r2SCAN+rVV10 predicts that amorphous Hf58Sc23Si14Al5 oxynitride with 50% N (remark: a learned potential made the glass) has a vibrational entropy at 300 K of 2.24 k_B per atom and a ZPVE of 74.8 meV per atom.
r2SCAN+rVV10 gives melt-quenched amorphous Zn0.65In0.25Al0.1O1.175 (remark: a learned potential made the glass) a vibrational entropy at 300 K of 2.68 k_B per atom and a ZPVE of 61.3 meV per atom.
r2SCAN+rVV10 predicts that amorphous Si72Y21Al7 oxynitride with 50% N (remark: a learned potential made the glass) has a vibrational entropy at 300 K of 1.62 k_B per atom and a ZPVE of 98.4 meV per atom.
r2SCAN+rVV10 predicts that melt-quenched amorphous Ti0.57La0.31Al0.12O1.785 (remark: a learned potential made the glass) has a vibrational entropy at 300 K of 2.32 k_B per atom and a ZPVE of 70.0 meV per atom.
r2SCAN+rVV10 gives melt-quenched amorphous Hf0.39Zr0.36La0.25O1.875 (remark: a learned potential made the glass) a vibrational entropy at 300 K of 2.54 k_B per atom and a ZPVE of 63.5 meV per atom.
r2SCAN+rVV10 predicts that melt-quenched amorphous silicon aluminum oxynitride (Al/(Si+Al) = 0.34, N/(N+O) = 0.65) (remark: a learned potential made the glass) has a vibrational entropy at 300 K of 1.36 k_B per atom and a ZPVE of 105 meV per atom.
r2SCAN+rVV10 gives melt-quenched amorphous aluminum silicon oxynitride (Si/(Al+Si) = 0.3, N/(N+O) = 0.5) (remark: a learned potential made the glass) a vibrational entropy at 300 K of 1.46 k_B per atom and a ZPVE of 98.0 meV per atom.
r2SCAN+rVV10 gives amorphous Hf64Mg19Nb10Al7 oxide (remark: a learned potential made the glass) a vibrational entropy at 300 K of 2.32 k_B per atom and a ZPVE of 70.2 meV per atom.
r2SCAN+rVV10 gives melt-quenched amorphous La–O (40 at.% La and 60 at.% O) (remark: a learned potential made the glass) a vibrational entropy at 300 K of 3.33 k_B per atom and a ZPVE of 45.8 meV per atom.
r2SCAN meta-GGA gives a-Ti–Zr (60 at.% Ti and 40 at.% Zr) (remark: a learned potential made the glass; some cells are partly ordered) a vibrational entropy at 300 K of 4.16 k_B per atom and a ZPVE of 30.1 meV per atom.
r2SCAN+rVV10 gives melt-quenched amorphous In0.48Zn0.26Zr0.26O1.5 (remark: a learned potential made the glass) a vibrational entropy at 300 K of 2.66 k_B per atom and a ZPVE of 60.9 meV per atom.
r2SCAN+rVV10 gives melt-quenched amorphous Si0.76Al0.24O1.88 (remark: a learned potential made the glass; the cells have voids) a vibrational entropy at 300 K of 1.72 k_B per atom and a ZPVE of 102 meV per atom.
r2SCAN+rVV10 gives amorphous Ge31S36Te33 (remark: a learned potential made the glass) a vibrational entropy at 300 K of 4.59 k_B per atom and a ZPVE of 32.0 meV per atom.
r2SCAN+rVV10 gives amorphous C84H11Si5 at 2.723 g/cm³ (remark: a learned potential made the glass) a vibrational entropy at 300 K of 0.597 k_B per atom and a ZPVE of 177 meV per atom.
r2SCAN+rVV10 predicts that melt-quenched amorphous Hf0.5Ta0.5O2.25 (remark: a learned potential made the glass) has a vibrational entropy at 300 K of 2.42 k_B per atom and a ZPVE of 70.4 meV per atom.
r2SCAN+rVV10 predicts that melt-quenched amorphous Hf0.5Ti0.33W0.17O2.17 (remark: a learned potential made the glass) has a vibrational entropy at 300 K of 2.33 k_B per atom and a ZPVE of 72.1 meV per atom.
r2SCAN meta-GGA predicts that amorphous Fe75B18Ta7 (remark: a learned potential made the glass) has a vibrational entropy at 300 K of 3.14 k_B per atom and a ZPVE of 46.4 meV per atom.
r2SCAN meta-GGA gives amorphous Cu51La49 (remark: a learned potential made the glass) a vibrational entropy at 300 K of 5.75 k_B per atom and a ZPVE of 17.8 meV per atom.
r2SCAN meta-GGA predicts that a-Co0.64B0.27P0.09 (remark: a learned potential made the glass) has a vibrational entropy at 300 K of 2.68 k_B per atom and a ZPVE of 55.7 meV per atom.
r2SCAN+rVV10 gives melt-quenched amorphous Ge0.25Si0.07Sb0.2Te0.48 (remark: a learned potential made the glass) a vibrational entropy at 300 K of 5.46 k_B per atom and a ZPVE of 22.4 meV per atom.
r2SCAN+rVV10 gives melt-quenched amorphous yttrium hafnium oxynitride (Hf/(Y+Hf) = 0.45, N/(N+O) = 0.27) (remark: a learned potential made the glass) a vibrational entropy at 300 K of 2.60 k_B per atom and a ZPVE of 62.3 meV per atom.
r2SCAN+rVV10 predicts that melt-quenched amorphous Ga0.12Sb0.5Te0.38 (remark: a learned potential made the glass) has a vibrational entropy at 300 K of 5.74 k_B per atom and a ZPVE of 19.0 meV per atom.
r2SCAN+rVV10 predicts that melt-quenched amorphous B-H-N (30 at.% H and 21 at.% N, balance B, ρ = 2.272 g/cm³) (remark: a learned potential made the glass) has a vibrational entropy at 300 K of 0.635 k_B per atom and a ZPVE of 187 meV per atom.
r2SCAN+rVV10 predicts that melt-quenched amorphous Al0.82Ti0.13Ta0.05O1.62 (remark: a learned potential made the glass) has a vibrational entropy at 300 K of 1.66 k_B per atom and a ZPVE of 87.7 meV per atom.
r2SCAN+rVV10 predicts that melt-quenched amorphous Zn0.67Ge0.28Al0.05O1.305 (remark: a learned potential made the glass) has a vibrational entropy at 300 K of 2.56 k_B per atom and a ZPVE of 66.9 meV per atom.
r2SCAN+rVV10 gives amorphous Sb13Te49S38 (remark: a learned potential made the glass) a vibrational entropy at 300 K of 5.24 k_B per atom and a ZPVE of 25.3 meV per atom.
r2SCAN+rVV10 gives melt-quenched amorphous silicon barium aluminum oxynitride (Ba/(Si+Ba+Al) = 0.15, Al/(Si+Ba+Al) = 0.1, N/(N+O) = 0.16) (remark: a learned potential made the glass; the cells have voids) a vibrational entropy at 300 K of 1.84 k_B per atom and a ZPVE of 97.8 meV per atom.
r2SCAN+rVV10 gives melt-quenched amorphous lanthanum hafnium aluminum zirconium oxynitride (Hf/(La+Hf+Al+Zr) = 0.26, Al/(La+Hf+Al+Zr) = 0.24, Zr/(La+Hf+Al+Zr) = 0.21, N/(N+O) = 0.06) (remark: a learned potential made the glass) a vibrational entropy at 300 K of 2.43 k_B per atom and a ZPVE of 67.7 meV per atom.
r2SCAN+rVV10 predicts that melt-quenched amorphous lanthanum aluminum strontium oxynitride (Al/(La+Al+Sr) = 0.29, Sr/(La+Al+Sr) = 0.18, N/(N+O) = 0.16) (remark: a learned potential made the glass) has a vibrational entropy at 300 K of 2.85 k_B per atom and a ZPVE of 59.5 meV per atom.
r2SCAN meta-GGA predicts that a-Fe0.36Co0.32Ta0.2W0.12 (remark: a learned potential made the glass) has a vibrational entropy at 300 K of 3.97 k_B per atom and a ZPVE of 32.5 meV per atom.
r2SCAN+rVV10 gives melt-quenched amorphous Si0.8Al0.2O1.9 (remark: a learned potential made the glass) a vibrational entropy at 300 K of 1.70 k_B per atom and a ZPVE of 102 meV per atom.
r2SCAN+rVV10 gives amorphous Sb31As13Se56 (remark: a learned potential made the glass) a vibrational entropy at 300 K of 5.33 k_B per atom and a ZPVE of 22.8 meV per atom.